Calculated properties

DFT-r2SCAN run on AuPt2IrBa6 [R3] finished: log moment slope with log volume = -1.17, hydrostatic bulk modulus = 27.3 GPa
DFT-r2SCAN run on Rh5Fe2Mo [I4/mmm] finished: interband ε2 (3 eV) = 24, interband ε2 (5 eV) = 6.3
r2SCAN+rVV10 run on Ti2N (210)/bcc W (110) interface, fit 2 finished: work of separation = 4.42 J/m², shortest distance across = 2.20 Å, contact potential = -1.06 eV
DFT-r2SCAN run on Be3YP3 [R-3] finished: theoretical band gap = 0.56 eV
HSEsol run on WMg3N4 [C2/m] finished: theoretical band gap = 2.92 eV
DFT-r2SCAN run on monoclinic ZrO2, Ge-vacancy pair (Ge_Zr–V_Zr) (remark: the host may rearrange around Ge_Zr–v_Zr(-2); the host may rearrange around v_Zr(-2); v_Zr can rearrange into a lower defect) finished: binding energy (positive if they attract) (Ge_Zr(0) + v_Zr(-2) → Ge_Zr–v_Zr(-2)) = 0.90 eV
DFT-r2SCAN run on La2MgCu2 [P4/mbm] finished: elastic constant (C11) = 65.3 GPa, elastic constant (C12) = 45.8 GPa, elastic constant (C13) = 44.3 GPa, elastic constant (C33) = 66.9 GPa, elastic constant (C44) = 23.5 GPa, elastic constant (C66) = 17.5 GPa
r2SCAN+U run on NiSb2F8 [C2/c] finished: elastic constant (C11) = 49.8 GPa, elastic constant (C12) = 18.2 GPa, elastic constant (C13) = 7.3 GPa, elastic constant (C22) = 25.3 GPa, elastic constant (C23) = 5.1 GPa, elastic constant (C33) = 22.5 GPa
r2SCAN+U+rVV10 run on Ca2MnO3Cl [P4/nmm] finished: energy above hull = 33 meV/atom, density = 3.68 g/cm³
DFT-r2SCAN run on BeAm2Si2O7 [P-421m] finished: distance to the next valence band of its spin = 0.00 eV
HSE06 + spin-orbit coupling run on SrS2C2N2 [C2/c], mobile electrons finished: Seebeck coefficient at 600 K (doping 1e+18 per cm³) = -763 μV/K, Seebeck coefficient at 600 K (doping 1e+19 per cm³) = -565 μV/K, Seebeck coefficient at 600 K (doping 1e+20 per cm³) = -366 μV/K, Seebeck coefficient at 600 K (doping 1e+21 per cm³) = -167 μV/K
HSE06 + spin-orbit coupling run on SiP2Se6 [R3], electrons finished: highest power factor over relaxation time (with a coefficient of at least 100 microvolt per K, 300 K) = 1.9 ×10¹⁰ W/(m K² s), highest power factor over relaxation time (with a coefficient of at least 100 microvolt per K, 600 K) = 21 ×10¹⁰ W/(m K² s)
DFT-r2SCAN run on Ni4ScY [F-43m] finished: plasma frequency = 3.07 eV, rms Fermi velocity = 3.25 ×10⁵ m/s, resistivity times mean free path = 18.6 ×10⁻¹⁶ Ω m²
DFT-r2SCAN run on Ga2Fe5Si [C2/m] finished: volume = 12.3 Å³/atom
DFT-r2SCAN run on Y6GeP2Se3 [C2/m] finished: bulk modulus = 81 GPa
DFT-r2SCAN run on In2ScY [P4/mmm] finished: mean interband ε2 from 800 to 2500 nm = 25
DFT-r2SCAN run on Ag5YCa4 [P4/mmm] finished: formation energy = -0.29 eV/atom
DFT-r2SCAN run on CuTi2ZrN [P4/mmm] finished: interband ε2 (3 eV) = 12, interband ε2 (5 eV) = 8.2
DFT-r2SCAN run on Mg3PoO6 [R-3] finished: electron mass (in the ab plane) = 0.47 m_e, electron mass (along c) = 0.59 m_e
DFT-r2SCAN run on Ag2Mg2Sc [Cmmm] finished: permittivity at 633 nm (ε1) = -4.7, permittivity at 633 nm (ε2) = 15
DFT-r2SCAN run on Ga2Pd5Y [I4/mmm] finished: shear modulus = 58 GPa, Young's modulus = 154 GPa
B3LYP run on GaCl3 [C2/m] (remark: it relaxed far from the starting structure) finished: theoretical band gap = 6.39 eV
r2SCAN+rVV10 run on P63/mmc Zr3Al3C5(0001) on P4/mmm BaNb4O6(001) finished: work of separation = 2.16 J/m², shortest distance across = 1.86 Å, contact potential = -0.376 eV
DFT-r2SCAN run on MnPt9Ga2 [P4/mmm] finished: states at Fermi level with spin-orbit coupling = 0.80 per eV per atom
DFT-r2SCAN run on InMg2N [P63/mmc] finished: bulk modulus = 66 GPa
DFT-HSE06 run on LaSrSbTe [R3m], substitutional N on the Te site (N_Te) finished: transition level above valence band (0/-1) = 0.03 eV, transition level below conduction band (0/-1) = 0.89 eV
DFT-r2SCAN run on Ge5Si3 [Cm] finished: lattice constant a = 13.07 Å, lattice constant b = 3.947 Å, lattice constant c = 6.825 Å, density = 4.285 g/cm³, mean distance to the nearest neighbour = 2.404 Å, β of the conventional cell = 100.1 °
DFT-HSE06 run on (100) Ag2MgGeSe4 surface [I-4], thickness t = 8.9 Å finished: theoretical band gap = 2.04 eV
DFT-r2SCAN run on double perovskite MgCa2TeO6 finished: formation energy = -2.55 eV/atom
DFT-r2SCAN run on orthorhombic LaS2 finished: gap slope with pressure = -35.1 meV/GPa, theoretical gap slope with log volume = 2.49 eV, theoretical least direct gap slope with log volume = 3.58 eV, hydrostatic bulk modulus = 70.9 GPa
DFT-HSE06 run on spinel CdY2Se4 [Fd-3m] finished: complexity factor of the holes in HSE06 = 1.8, hole mass in HSE06, in the lightest direction = 0.77 mₑ, hole mass in HSE06, in the heaviest direction = 0.77 mₑ, least vertical distance from the holes' band to the next, near its edge, in HSE06 = 0.00 eV, assured complexity factor of the holes in HSE06 = 1.8, assured density-of-states mass of the holes in HSE06 = 1.15 mₑ
DFT-HSE06 run on Sr2CuF6 [Cmce], (110) surface, ending in half a plane of F over Sr, from the bulk band edges finished: surface ionization energy = 7.82 eV